With r²SCAN, we obtain for tetragonal Pb2BaAtF5 in P4/nmm, no. 129 a V_zz at the Ba nucleus of 0.73 ×10²¹ V/m², an asymmetry parameter of the electric field gradient at Ba of 0.00, a Ba quadrupolar coupling magnitude of 4.15 MHz, a highest Ba NQR frequency of 2.07 MHz, a V_zz at the At nucleus of 4.40 ×10²¹ V/m² and an asymmetry parameter of the electric field gradient at At of 0.00.
With HSE06+BSE, we obtain for BiNbO4 in I41/a (on the lattice of BiVO4) a binding energy E_bind of the lowest momentum-direct exciton of 0.381 eV, an optical gap (lowest bright exciton) of 3.769 eV and a refractive index n at 589 nm with electron-hole interaction of 2.541.
Calculations on valence-band holes in monoclinic Bi3SbSe6 in P21/m, no. 11 with r²SCAN+SOC (remark: The undoped crystal's own electrons and holes change the coefficient by 10 μV/K or more up to 10¹⁸ per cm³ at 600 K and up to 10¹⁹ at 900 K, and the second set's often at heavier doping and lower temperature too. Those values, of which some even have their sign reversed, hang on the gap, and on giving electrons and holes the same relaxation time. r2SCAN usually makes a gap too narrow. HSE06 gives these bands a gap of 0.86 eV) yield a Seebeck coefficient at 900 K and a carrier concentration of 1e+18 cm⁻³ of -198 μV K⁻¹, a Seebeck coefficient at 900 K and a carrier concentration of 1e+19 cm⁻³ of 194 μV K⁻¹, a Seebeck coefficient at 900 K and a carrier concentration of 1e+20 cm⁻³ of 325 μV K⁻¹ and a Seebeck coefficient at 900 K and a carrier concentration of 1e+21 cm⁻³ of 148 μV K⁻¹.
With r²SCAN, we obtain for a-Si0.8La0.2O1.16N0.5 deposited on Si (remark: a learned potential made the glass; this method failed its lab check) a density of the dielectric of 3.367 g/cm³ and an optical dielectric constant of the insulator of 3.015.
Calculations on a Na-on-Rb antisite (NaRb) in tetragonal HoNaRb2F6 in I4/m, no. 87 (defect formation energy minimized over growth conditions) with r²SCAN with HSE06 band edges yield a defect formation energy E^f for a mid-gap Fermi level of 0.85 eV.
Calculations on monoclinic ScMnSe3 in C2/m, no. 12 with r²SCAN yield a hole band mass in a direction inclined at 4° to [001] of 0.36 m_e, a m*_h,b of 0.70 m_e and a hole effective mass at 4° from the normal to the bc plane of 1.0 m_e.
Calculations on hexagonal NiMn3Mo2 in P63/mmc, no. 194 with r²SCAN yield a mean Mo Bader volume of 16.1 Å^3, a mean Mn Bader volume of 11.5 Å^3 and a mean Ni Bader volume of 12.9 Å^3.
With r²SCAN, we obtain for cubic SnPtTe in P213, no. 198 a V_zz at the Sn nucleus of 19.3 ×10²¹ V/m², an asymmetry parameter of the electric field gradient at Sn of 0.00, a V_zz at the Te nucleus of -11.5 ×10²¹ V/m² and an asymmetry parameter of the electric field gradient at Te of 0.00.
With r²SCAN, we obtain for Ta7N9 in P321 a bulk modulus B_0 of 288 GPa.
Calculations on BiTeCl in P63mc with r²SCAN+rVV10 yield a vibrational Helmholtz energy A_vib at 50 K of 17 meV/atom, a vibrational Helmholtz energy A_vib at 100 K of 9 meV/atom, a vibrational Helmholtz energy A_vib at 200 K of -21 meV/atom, a vibrational Helmholtz energy A_vib at 298 K of -63 meV/atom, a vibrational Helmholtz energy A_vib at 600 K of -237 meV/atom and a vibrational Helmholtz energy A_vib at 1000 K of -528 meV/atom.
With r²SCAN+rVV10, we obtain for triclinic Ag(C2H6N2S)(CN) in P-1, no. 2 an E_hull of 170 meV/atom, an atomisation energy per atom of 4.20 eV/atom and a D_calc of 2.39 g/cm³.
With r²SCAN, we obtain for orthorhombic Co2MgLa5 in Immm, no. 71 a Co quadrupolar coupling magnitude of 19.6 MHz and a highest Co NQR frequency of 4.19 MHz.
Calculations on the orthorhombic Li2GeTe3 (110) surface in Cmc21, no. 36 with r²SCAN+rVV10 yield a surface energy σ of 0.3 J/m².
With HSE06+SOC, we obtain for orthorhombic ordered Sr0.5Ca1.5Ge in Pmc21, no. 26 an intrinsic conductivity per unit relaxation time (σ/τ) at T = 600 K of 0.0019 ×10¹⁸ per Ω m s and an intrinsic conductivity per unit relaxation time (σ/τ) at T = 900 K of 0.048 ×10¹⁸ per Ω m s.
With r²SCAN, we obtain for the tetragonal CoLaAsH (112) surface in P4/nmm, no. 129 a surface energy σ of 1.0 J/m².
Calculations on C9H8S3 in P212121 with r²SCAN+rVV10 yield an energy separation between the two highest valence bands of 0.00 eV.